DFT results

Compound & Symmetry & Method & Result \\
\hline
AlNbMoO7 & P21212 & r2SCAN+rVV10 & unit cell volume 455.2 Å³; number of formula units Z 4 \\
AuAt & F$\bar{4}$3m, cubic & HSE06 & unit cell volume 296.3 Å³; number of formula units Z 4 \\
Sr2TiPt4Ga3 & P-4m2 & PBEsol & unit cell volume 192.4 Å³; number of atoms in the cell 10 \\
Fe2Co2PdPtMnNi & R3m & PBE & unit cell volume (hexagonal axes, Z = 3) 311.8 Å³; volume per atom 12.99 Å³ \\